Simulation summary

TiNbGe [I4/mmm], on the lattice of TiVGe / DFT (PBEsol) / lowest optical phonon at the zone centre (negative if imaginary) 124.4 cm⁻¹
Cu2ZnPbTe4 [I-42m] / DFT (PBEsol) (remark: metallic, and in good metals electrons carry most of the heat; the lattice part leaves out scattering by electrons, so may be too high) / lowest optical phonon at the zone centre (negative if imaginary) 43.63 cm⁻¹ / mean lattice thermal conductivity at 300 K 5.521 W/(m K) / lattice thermal conductivity across the c axis at 300 K 5.775 W/(m K) / lattice thermal conductivity along the c axis at 300 K 5.014 W/(m K) / mean lattice thermal conductivity at 300 K with a single isotope of each element 5.591 W/(m K)
Mn4Rh4Ir3RuSi4 [P-43m] / MACE-MPA-0 (machine-learned potential) / lowest optical phonon at the zone centre (negative if imaginary) 82.61 cm⁻¹
Li2BeZnSb2 [P-4m2] / PET-OMat-S (machine-learned potential) / lowest optical phonon at the zone centre (negative if imaginary) 46.18 cm⁻¹ / mean lattice thermal conductivity at 300 K 3.236 W/(m K) / lattice thermal conductivity across the c axis at 300 K 3.489 W/(m K) / lattice thermal conductivity along the c axis at 300 K 2.729 W/(m K) / mean lattice thermal conductivity at 300 K with a single isotope of each element 3.263 W/(m K)